{"formula": "AgZn5Si", "sg": "P4/mmm, No. 123", "xc": "PET-OMat-S (machine-learned potential)", "lowest optical phonon at the zone centre (negative if imaginary) [cm⁻¹]": 68.46}
{"formula": "Sr2Zn3Ga4Sn", "sg": "P-4m2", "xc": "DFT (r2SCAN)", "mean interband ε2 from 800 to 2500 nm": 24}
{"formula": "Ca3GeS4", "sg": "Pmm2, No. 25", "xc": "DFT (r2SCAN)", "remark": "signs depend on the cell's orientation", "piezoelectric stress coefficient (e15) [C/m²]": 1.61, "piezoelectric stress coefficient (e24) [C/m²]": 0.41, "piezoelectric stress coefficient (e31) [C/m²]": -0.10, "piezoelectric stress coefficient (e32) [C/m²]": 0.17, "piezoelectric stress coefficient (e33) [C/m²]": 0.35}
{"formula": "LaAs3O9", "sg": "C2221", "xc": "DFT (r2SCAN)", "nearest neighbours (As–O) [Å]": 1.63, "nearest neighbours (La–O) [Å]": 2.42}
{"formula": "K2ZrTeO6", "sg": "Fm-3m", "xc": "DFT (r2SCAN)", "energy of formation [eV per atom]": -2.3}
{"formula": "PtMgTe2", "sg": "Immm, No. 71", "xc": "r²SCAN+rVV10", "daylight through a 10 nm film [%]": 23, "width of hyperbolic range [eV]": 0.27, "mean interband ε2 from 800 to 2500 nm": 0.62}
{"formula": "silver potassium carbonate", "sg": "Ibca, No. 73", "xc": "r²SCAN shifted to the HSE06 gap", "onset of direct absorption at 1 per μm [eV]": 4.72, "calculated onset above band gap [eV]": 0.93, "onset of direct absorption at 10 per μm [eV]": 4.91, "direct absorption at 589 nm [per μm]": 0.00, "efficiency of an ideal solar cell 0.5 μm thick by direct absorption [%]": 0.0}
{"formula": "AlGeSe", "sg": "R-3m, No. 166", "xc": "hybrid DFT (HSE06)", "net moment [μB per atom]": 0.0}
{"formula": "niobium subnitride", "sg": "I41/amd, No. 141", "xc": "RPA@r²SCAN", "energy of formation [eV per atom]": -0.9, "measured": "Nb2N (phase not stated): formation enthalpy = -256 kJ/mol"}
{"formula": "Hf2ZrGa3Al6", "sg": "Fmmm", "case": "at 4 GPa", "xc": "DFT (r2SCAN)", "lattice constant a [Å]": 5.448, "lattice constant b [Å]": 8.940, "lattice constant c [Å]": 16.36, "density [g/cm³]": 6.830, "mean distance to the nearest neighbour [Å]": 2.721, "shortest distance from Al to its first shell of neighbours [Å]": 2.721}
{"formula": "CaAs4", "sg": "P41212, No. 92", "xc": "r²SCAN+rVV10", "field gradient Vzz (Ca) [×10²¹ V/m²]": 3.68, "field gradient's asymmetry (Ca)": 0.07, "quadrupole coupling size (Ca) [MHz]": 3.63, "highest NQR line (Ca) [MHz]": 0.778}
{"formula": "YSO", "sg": "Cmce, No. 64", "case": "neutral S vacancy, 36-atom host supercell, chemical potentials taken from the elemental phases", "xc": "DFT (PBEsol)", "remark": "doubtful: it relaxed to a cell whose proportions differ from the given one's by over 8%", "defect formation energy [eV]": 0.1}